First-principles data

At the DFT-r2SCAN level, SrHgHf2O6 in #155 shows a magnetic moment of 0.00 μB/formula unit. At the DFT-r2SCAN level, Y2Mn2CoCuGe4 in #21 (remark: another spin order may be lower) shows a magnetic moment of 8.23 μB/formula unit. At the r2SCAN+U level, La16Ni7FeIr8O48 in #2 (remark: the magnetic order is undecided) shows a magnetic moment of 2.00 μB/formula unit. At the r2SCAN+rVV10 level, TlBiO3 in #54 shows a magnetic moment of 0.00 μB/formula unit. At the DFT-r2SCAN level, GdPdSi in #59 shows a magnetic moment of 0.00 μB/formula unit. According to DFT-r2SCAN, brizziite (sodium antimonate) has a magnetic moment of 0.00 μB/formula unit. At the PBEsol+U+SOC level, americium dibromide in #14 (remark: another spin order may be lower) shows a magnetic moment of 6.73 μB/formula unit. According to DFT-r2SCAN, Fe3Si2 in #166 has a magnetic moment of 0.00 μB/formula unit. At the DFT-r2SCAN level, HfGe3 in #51 shows a magnetic moment of 0.00 μB/formula unit. According to DFT-PBEsol, VNi2Ge in #139 (remark: another spin order may be lower) has a magnetic moment of 0.76 μB/formula unit. According to r2SCAN+rVV10, LiNiN in P4/mmm has a magnetic moment of 0.00 μB/formula unit. At the r2SCAN+rVV10 level, SrZnBr4 in #141 shows a magnetic moment of 0.00 μB/formula unit. At the DFT-r2SCAN level, CuNi2O4 in #227 shows a magnetic moment of 1.00 μB/formula unit. According to MS-PBEl, CoWN2 in P63mc (remark: not the ground state) has a magnetic moment of 2.62 μB/formula unit. At the DFT-r2SCAN level, NiMo3S4 in #2 shows a magnetic moment of 0.00 μB/formula unit. At the r2SCAN+rVV10 level, KLiS in #129 shows a magnetic moment of 0.00 μB/formula unit. At the DFT-HSE06 level, Li2MnCl4 in #121 (remark: another spin order may be lower) shows a magnetic moment of 5.00 μB/formula unit. According to DFT-r2SCAN, SrNdGaO4 in #14 (remark: 4f moments left out) has a magnetic moment of 0.00 μB/formula unit. At the DFT-r2SCAN level, Nb3Mn in #63 shows a magnetic moment of 0.00 μB/formula unit. According to DFT-PBEsol, FeCoGa2 in C2/m has a magnetic moment of 0.27 μB/formula unit. At the DFT-r2SCAN level, Pt3Ag2 in #36 shows a magnetic moment of 0.00 μB/formula unit. According to rev-vdW-DF2, TaMoPt4 in Pmmm has a magnetic moment of 0.00 μB/formula unit. At the r2SCAN+rVV10 level, HgCdTe2 in #160 shows a magnetic moment of 0.00 μB/formula unit. At the DFT-HSE06 level, Cd23PtSe24 in P-1 shows a magnetic moment of 0.00 μB/formula unit. According to r2SCAN+rVV10, RbTc3Br10 in #12 has a magnetic moment of 0.00 μB/formula unit. At the DFT-HSE06 level, HfV4O12 in #148 shows a magnetic moment of 0.00 μB/formula unit. According to DFT-PBEsol, CrB-type ScGa has a magnetic moment of 0.00 μB/formula unit. At the r2SCAN+U level, HfVO4 in #12 (remark: the magnetic order is undecided) shows a magnetic moment of 1.00 μB/formula unit. At the DFT-PBE level, NbMn2Al in #225 shows a magnetic moment of 2.00 μB/formula unit. According to DFT-r2SCAN, Nb4Cr3Cu3 in #164 has a magnetic moment of 0.00 μB/formula unit. At the DFT-r2SCAN level, magnesium metaphosphate in #15 shows a magnetic moment of 0.00 μB/formula unit. According to DFT (LDA), LiOsCl6 in #2 has a magnetic moment of 0.00 μB/formula unit.